{"formula": "Hf₃ZrC₄", "sg": "Pm3̄m", "xc": "DFT-PBEsol", "total magnetic moment per formula unit [μB]": 0.00}
{"formula": "Co₄Ni₄Pd", "sg": "I4/mmm", "xc": "DFT-r2SCAN", "total magnetic moment per formula unit [μB]": 10.68}
{"formula": "alpha-Fe₂O₃", "sg": "R3̄c", "xc": "WC", "remark": "other calculations of this phase find no net moment", "total magnetic moment per formula unit [μB]": 7.16}
{"formula": "KAu₂P₃", "sg": "C2/c", "xc": "r2SCAN+rVV10", "total magnetic moment per formula unit [μB]": 0.00}
{"formula": "Al₃₂C₁₆TeSe₇S₈", "sg": "I4̄", "xc": "r2SCANh", "total magnetic moment per formula unit [μB]": 0.00}
{"formula": "Sr3Ag2Te2", "sg": "R-3m", "xc": "DFT-r2SCAN", "total magnetic moment per formula unit [μB]": 0.00}
{"formula": "Cu₃Nb₂O₈", "sg": "P1̄", "xc": "DFT-PBEsol", "remark": "not the ground state; doubtful: two programs disagree under PBEsol", "total magnetic moment per formula unit [μB]": 2.67}
{"formula": "ScNi₂TaO₆", "sg": "R3", "xc": "PBEsol+U", "total magnetic moment per formula unit [μB]": 0.00}
{"formula": "Ag2BeSiO4", "sg": "I-4", "xc": "DFT-PBEsol", "total magnetic moment per formula unit [μB]": 0.00}
{"formula": "TiIrCoCu", "sg": "F4̄3m", "xc": "vdW-DF2", "total magnetic moment per formula unit [μB]": 0.45}
{"formula": "UCu₂As₂", "sg": "P3̄m1", "xc": "DFT-PBEsol", "remark": "other calculations of this phase find no net moment", "total magnetic moment per formula unit [μB]": 2.0}
{"formula": "Mn₃Al₄Si₂C₂", "sg": "C2/c", "xc": "DFT-r2SCAN", "total magnetic moment per formula unit [μB]": 0.00}
{"formula": "TaNbC2", "sg": "R-3m", "xc": "r2SCAN+rVV10", "total magnetic moment per formula unit [μB]": 0.00}
{"formula": "Na₃Re₄O₁₂", "sg": "Im3̄", "xc": "DFT-r2SCAN", "total magnetic moment per formula unit [μB]": 0.00}
{"formula": "NiAgIr₆", "sg": "P4/mmm", "xc": "optB88-vdW", "remark": "another spin order may be lower", "total magnetic moment per formula unit [μB]": 2.43}
{"formula": "CsRbPuBr6", "sg": "P-31c", "xc": "r2SCAN+rVV10", "total magnetic moment per formula unit [μB]": 4.00}
{"formula": "Co₃Cu", "sg": "Pmmn", "xc": "MS-B86bl", "remark": "another spin order may be lower", "total magnetic moment per formula unit [μB]": 5.36}
{"formula": "LaYAl₄", "sg": "F4̄3m", "xc": "DFT-r2SCAN", "total magnetic moment per formula unit [μB]": 0.00}
{"formula": "Ba2LaYPd4", "sg": "Pm", "xc": "DFT-r2SCAN", "total magnetic moment per formula unit [μB]": 0.00}
{"formula": "K4CdNi3F12", "sg": "R-3m", "xc": "DFT-r2SCAN", "remark": "another spin order may be lower", "total magnetic moment per formula unit [μB]": 6.0}
{"formula": "ScMnSn", "sg": "Pnma", "xc": "MVS", "total magnetic moment per formula unit [μB]": 0.00}
{"formula": "Sc4MgRu5", "sg": "P4/mmm", "xc": "DFT-r2SCAN", "remark": "the magnetic order is undecided", "total magnetic moment per formula unit [μB]": 0.64}
{"formula": "PbFe₂F₆", "sg": "P3̄1m", "xc": "MS-PBEl", "remark": "another spin order may be lower", "total magnetic moment per formula unit [μB]": 8.00}
{"formula": "TiPd₅P", "sg": "P4/mmm", "xc": "DFT-r2SCAN", "total magnetic moment per formula unit [μB]": 0.00}
{"formula": "1T-NiTe₂", "xc": "r2SCAN+rVV10", "total magnetic moment per formula unit [μB]": 0.00}
{"formula": "Eu2TiSbO7", "sg": "Ima2", "xc": "DFT-r2SCAN", "total magnetic moment per formula unit [μB]": 13.00}
{"formula": "Cs₂ZnPdF₆", "sg": "Fm3̄m", "xc": "DFT-r2SCAN", "total magnetic moment per formula unit [μB]": 0.00}
{"formula": "MoCo₂", "sg": "Cmcm", "xc": "DFT-r2SCAN", "total magnetic moment per formula unit [μB]": 0.00}
{"formula": "FeCr2O4", "sg": "Fd-3m", "xc": "RPBE", "total magnetic moment per formula unit [μB]": 2.00}
{"formula": "BaTeO₃", "sg": "P2₁/m", "xc": "DFT-HSE06", "total magnetic moment per formula unit [μB]": 0.00}
{"formula": "GdSc₂ZnN", "sg": "P4/mmm", "xc": "DFT-r2SCAN", "remark": "another spin order may be lower", "total magnetic moment per formula unit [μB]": 7.46}
{"formula": "BaAg₃Al₂", "sg": "P6/mmm", "xc": "DFT-r2SCAN", "total magnetic moment per formula unit [μB]": 0.00}